How well do first-principles methods describe EuCdGeSe4 (Ama2)?

### Band gap
| source | value | notes |
|---|---|---|
| RPBE | 0.18 eV | calculated |
| r2SCANh, on the r2SCAN+rVV10 structure | 0.92 eV | calculated |
| PBE+D3 | 0.12 eV | calculated |
| PBEsol | 0.11 eV | calculated |
| revPBE+D3 | 0.12 eV | calculated |
| r2SCAN+D4 | 0.18 eV | calculated |
| r2SCANh | 1.10 eV | calculated |
| LDA | 0.09 eV | calculated |
| PBE | 0.13 eV | calculated |
| revPBE | 0.16 eV | calculated |
| r2SCAN | 0.20 eV | calculated |
| LC-ωPBE, on the r2SCAN+rVV10 structure | 6.42 eV | calculated |
| PBE0 | 2.59 eV | calculated |
| HSE06 | 1.88 eV | calculated |
| measured | 2.25 eV | orthorhombic |